Formula & Space group & Functional & Result \\
\hline
Li3Y2Rh4 & P-3m1 & r²SCAN & unit cell volume 147.3 Å³; number of atoms in the cell 9 \\
Hg1 O2 Sr1 & P6$_{3}$/mcm & r²SCAN & conventional cell volume (Z = 6) 443.8 Å³; volume per atom 18.49 Å³ \\
Al1 Co3 Lu2 & R$\bar{3}$m & r²SCAN & unit cell volume (hexagonal axes, 18 atoms) 283.0 Å³; volume per atom 15.72 Å³ \\
O13 Sr2 Ti6 & C2/m & r²SCAN & volume of the unit cell 514.1 Å³; number of formula units Z 2; volume per atom 12.24 Å³ \\
Ti3NbN4 & I4/mmm & r²SCAN & conventional cell volume 157.1 Å³; number of formula units Z 2 \\
Hf1 S3 Se3 Zr2 & P3m1 & r2SCAN+D3(BJ) & unit-cell volume (9 atoms) 215.9 Å³ \\
La2Cu3Ga5 & Ibam & r²SCAN & unit cell volume 746.0 Å³; number of atoms in the cell 40 \\
Fe1 H1 In2 O5 & P3m1 & r2SCAN+rVV10 & conventional cell volume 101.3 Å³; number of atoms in the cell 9 \\
Ag1 Nb2 Ru3 & R$\bar{3}$m & LDA & unit cell volume (hexagonal axes) 277.6 Å³; number of formula units Z 3 \\
Ga2 Sn1 Te1 & I$\bar{4}$2d & r²SCAN & unit cell volume (16 atoms) 479.2 Å³ \\
S1 Ti1 & P$\bar{6}$m2 & r2SCAN+rVV10 & volume of the unit cell 29.42 Å³; number of atoms in the cell 2 \\
Hg1 In1 K1 & Pnma & r²SCAN & cell volume V (Z = 4) 368.4 Å³ \\
B1 LaBi & - & GGA-PBE & cell volume (8 atoms) 294.6 Å³ \\
Hf1 O8 Ti3 & Pm & r²SCAN & unit cell volume 210.6 Å³; number of formula units Z 1 \\
O6 Sr2 V1 Y1 & C2/m & r²SCAN & cell volume V 264.0 Å³; number of formula units Z 2 \\
Te1 Zn1 & R3m & CHGNet 0.3.0 (machine-learned potential) & unit cell volume (hexagonal axes, Z = 18) 1068 Å³; volume per atom 29.67 Å³ \\
Cu1 Ir3 Si4 Ti2 & P$\bar{4}$m2 & HSE & volume of the unit cell 145.9 Å³; number of atoms in the cell 10 \\
Cs2 S3 Ti1 & Cmcm & r2SCAN+rVV10 & unit cell volume (24 atoms) 735.4 Å³; volume per atom 30.64 Å³ \\
Co1 Cu6 Pt5 & P$\bar{6}$2m & GGA-PBEsol & unit-cell volume (12 atoms) 156.8 Å³; volume per atom 13.07 Å³ \\
Ge1 Pd2 Sn1 & Pmn2$_{1}$ & rVV10 & unit cell volume 151.1 Å³; number of formula units Z 2; volume per atom 18.88 Å³ \\
I1 Na1 & P6$_{3}$/mmc & GGA-PBE & cell volume 169.2 Å³; number of atoms in the cell 4; volume per atom 42.30 Å³ \\
O6 Sn1 Sr2 Ti1 & I4/m & GGA-PBE & conventional cell volume (20 atoms) 258.5 Å³ \\
In31 O48 Sc1 & R3 & r2SCANh & unit cell volume (hexagonal axes, Z = 3) 3022 Å³ \\
rhombohedral LaAlO3 & R-3c & r2SCAN0 & unit cell volume (hexagonal axes, Z = 6) 321.9 Å³ \\
Be4 Se1 Te3 & P$\bar{4}$3m & PET-MAD-S 1.6 (machine-learned potential) & unit cell volume 169.8 Å³; number of formula units Z 1 \\
Ag1 S2 Sc1 & I$\bar{4}$2d & HSE & unit cell volume 391.5 Å³; number of formula units Z 4 \\
C$_{20}$H$_{17}$ClN$_{2}$O$_{4}$ & P1 & rVV10 & cell volume V 425.1 Å³; number of formula units Z 1 \\
Br2 F6 Rb3 Re1 & C2/m & r²SCAN & cell volume V (24 atoms) 695.8 Å³ \\
C1 Ge1 Y3 & Pm$\bar{3}$m & mBEEF & unit-cell volume 111.1 Å³; number of formula units Z 1; volume per atom 22.22 Å³ \\
C4 Mo1 Nb1 Ti2 & Cmm2 & MACE-MPA-0 (machine-learned potential) & cell volume (16 atoms) 175.1 Å³ \\
Ge1 Mg1 O6 Si1 Zn1 & Cm & r²SCAN & cell volume V (20 atoms) 174.5 Å³ \\
Au1 Hf1 Pd1 Pt1 & I$\bar{4}$m2 & AM05 & volume of the conventional unit cell (8 atoms) 128.8 Å³ \\